Simulation summary

compound & symmetry & theory & result \\
\hline
BaPd₂F₁₁ & I4/mcm & r²SCAN & ρλ along the worst axis 283 ×10⁻¹⁶ Ω m²; charge-current spin polarization Pj -100 % \\
BaAu₆Si₂ & P4/mmm & r²SCAN & ρλ along the worst axis 25.1 ×10⁻¹⁶ Ω m² \\
MgNiAl & Pnma & r²SCAN & ρλ along the worst axis 13.0 ×10⁻¹⁶ Ω m² \\
Hf₆In₂Al & P-62m & r²SCAN & ρλ along the worst axis 62.9 ×10⁻¹⁶ Ω m² \\
SrZn3Sb3 & R-3 & r2SCAN+rVV10 & ρλ along the worst axis 109 ×10⁻¹⁶ Ω m² \\
Sn₂Sb & I4/mmm & r2SCAN+rVV10 & ρλ along the worst axis 13.3 ×10⁻¹⁶ Ω m² \\
NbMnB₄ & Pbam & r²SCAN & ρλ along the worst axis 25.3 ×10⁻¹⁶ Ω m² \\
Hf2CP & P63/mmc & r²SCAN & ρλ along the worst axis 61.0 ×10⁻¹⁶ Ω m² \\
Hf₂Ti₃Bi₂ & C2/m & r²SCAN & ρλ along the worst axis 63.9 ×10⁻¹⁶ Ω m² \\
ordered Ba₀.₅Ca₀.₅Ga & Pnma & r²SCAN & ρλ along the worst axis 124 ×10⁻¹⁶ Ω m² \\
Nb₅Pt₄Cu & P4/mmm & r²SCAN & ρλ along the worst axis 17.0 ×10⁻¹⁶ Ω m² \\
Pd₄Bi & Imma & r²SCAN & ρλ along the worst axis 22.1 ×10⁻¹⁶ Ω m² \\
Pd₃AuTe₆ & R3 & r2SCAN+rVV10 & ρλ along the worst axis 22.7 ×10⁻¹⁶ Ω m² \\
Ho5S7 & C2/m & r²SCAN & ρλ along the worst axis 290 ×10⁻¹⁶ Ω m² \\
Y₆CoGa₂ & P-62m & r²SCAN & ρλ along the worst axis 57.7 ×10⁻¹⁶ Ω m²; charge-current spin polarization Pj 7 % \\
K3As2Te4 & C2/c & r2SCAN+rVV10 & ρλ along the worst axis 358 ×10⁻¹⁶ Ω m² \\